Calculated properties

According to MACE-MPA-0 (machine-learned potential), PdAg (Fd3̄m) has an energy relative to the CuPt type structure of 2.13 meV/atom.